Computed values

[r2SCAN] Sr3Pt2 (space group R-3): absorption cross section per particle volume (C_abs/V) for a small sphere immersed in water, 400 to 700 nm = 24 μm²/μm³, absorption cross section per particle volume (C_abs/V) for a small sphere immersed in water, 700 to 1350 nm = 9.3 μm²/μm³
[r2SCAN] ordered CuSe0.5S0.5 (space group I-42d): absorption cross section per particle volume (C_abs/V) for a small sphere immersed in water, 400 to 700 nm = 62 μm²/μm³, absorption cross section per particle volume (C_abs/V) for a small sphere immersed in water, 700 to 1350 nm = 3.2 μm²/μm³